Calculated properties

Compound & Theory & Remark & Result \\
\hline
amorphous SiO2/HfO2 with an oxide layer of Be & r2SCAN & a learned potential made the glass & ΔV$_{T}$ 0.151 V; increase in total thickness (Δd) 1.14 angstrom; formation energy per cation from the crystalline oxide 0.498 eV \\
amorphous SiO$_{2}$/largely crystalline HfO$_{2}$ with a mixed oxide layer of 75% Mo and 25% Te & r2SCAN & a learned potential made the glass & ΔV$_{T}$ -0.479 V; increase in total thickness (Δd) 4.322 angstrom \\